{"compound": "Cu12Al3Ge", "space_group": "P4/mmm", "method": "r2SCAN meta-GGA", "NN Cu–Al separation [Å]": 2.57, "Cu–Cu nearest-neighbor distance [Å]": 2.57, "NN Cu–Ge separation [Å]": 2.58}
{"compound": "CaTiVIr2", "space_group": "I-4m2", "method": "r2SCAN meta-GGA", "NN Ti–Ir separation [Å]": 2.49, "NN V–Ir separation [Å]": 2.49, "NN Ca–Ir separation [Å]": 3.26}
{"compound": "ErSi2", "space_group": "I41/amd", "method": "r2SCAN meta-GGA", "Si–Si nearest-neighbor distance [Å]": 2.34, "NN Er–Si separation [Å]": 3.00}
{"compound": "LaRhGe2Si", "space_group": "I4mm, #107", "method": "r2SCAN meta-GGA", "NN Rh–Si separation [Å]": 2.32, "NN Rh–Ge separation [Å]": 2.46, "NN La–Si separation [Å]": 3.22}